{"formula": "Th₂OsI₂", "sg": "R-3m, no. 166", "xc": "r2SCAN+rVV10", "unscreened plasma energy of free electrons [eV]": 1.78, "least unscreened plasma energy over polarisations [eV]": 0.20, "lowest plasmon [eV]": 15.28, "sunlight absorbed by an opaque piece [%]": 63, "daylight through a 10 nm film [%]": 43, "width of hyperbolic range [eV]": 0.13}
{"formula": "YbAgSi", "sg": "P-62m", "xc": "r2SCAN", "states at the Fermi level [per eV per atom]": 1.74}
{"formula": "Ba₂InGa₂As₄", "sg": "C2/m, no. 12", "xc": "r2SCAN+rVV10", "plasma frequency [eV]": 2.62, "rms Fermi velocity [×10⁵ m/s]": 5.30, "resistivity times mean free path [×10⁻¹⁶ Ω m²]": 39.9, "lowest plasma frequency [eV]": 1.47, "highest plasma frequency [eV]": 3.72, "resistivity times mean free path along best axis [×10⁻¹⁶ Ω m²]": 21.1}
{"formula": "NbNiAs", "sg": "Pnma, no. 62", "xc": "r2SCAN", "density [g/cm³]": 8.87, "energy above competing phases [meV/atom]": -17, "cohesive energy [eV/atom]": 5.24, "states at Fermi level [per eV per atom]": 0.15}
{"formula": "Ca₅(AsO₄)₃F", "sg": "P-1, no. 2", "xc": "r2SCAN", "hole mass (at 20° from [110]) [m_e]": 15, "hole mass (at 7° from [1−1−1]) [m_e]": 22, "hole mass (at 16° from [1−11]) [m_e]": 41}
{"formula": "(0001) Zr₂ZnN surface", "sg": "P6₃/mmc, no. 194", "case": "slab: large", "xc": "RPBE", "adsorption energy of H by RPBE [eV]": -1.312}
{"formula": "FeP₂(010)/AlAsO₄(01-12) interface", "xc": "r2SCAN+rVV10 with HSE06 band edges", "valence offset (film less substrate) [eV]": 2.95, "conduction offset (film less substrate) [eV]": -1.67}
{"formula": "CoAl3O6", "sg": "R3", "xc": "r2SCAN+U", "volume [Å³/atom]": 8.5}
{"formula": "(130) BaSc₂Si₃O₁₀ surface", "sg": "P2₁/m, no. 11", "case": "O termination above O and O", "xc": "r2SCAN", "surface energy [J/m2]": 1.03}
{"formula": "(11-20) Sc₂SnN surface", "sg": "P6₃/mmc, no. 194", "case": "8.2 Å film", "xc": "r2SCAN+SOC", "density of states within about 0.2 eV of the Fermi level [states/eV per atom]": 0.566}
{"formula": "MgLa₃O", "sg": "Pmmm, no. 47", "xc": "HSE06", "bulk modulus [GPa]": 47}
{"formula": "In₃Sn₂", "sg": "Immm, no. 71", "xc": "r2SCAN", "states at the Fermi level [per eV per atom]": 0.47}
{"formula": "Sc₆Hf₁₅C₁₉", "sg": "P-3, no. 147", "xc": "r2SCAN", "shear modulus [GPa]": 151, "Young's modulus [GPa]": 358}
{"formula": "Cu₂MgSiSe₃S", "sg": "Cm, no. 8", "xc": "r2SCAN", "mean electron effective mass [m_e]": 0.21}
{"formula": "LaMg₂Bi₂", "sg": "P-3m1, no. 164", "xc": "r2SCAN+rVV10", "field gradient Vzz (La) [×10²¹ V/m²]": -0.34, "field gradient's asymmetry (La)": 0.00, "quadrupole coupling size (La) [MHz]": 1.69, "highest NQR line (La) [MHz]": 0.362, "field gradient Vzz (Mg) [×10²¹ V/m²]": -0.12, "field gradient's asymmetry (Mg)": 0.00}
{"formula": "Fm-3m PbS(110) on I-42d CuInSe2(110)", "xc": "r2SCAN+rVV10", "work of separation [J/m²]": 0.865, "shortest distance across [Å]": 2.32, "interface dipole [eV]": -0.793}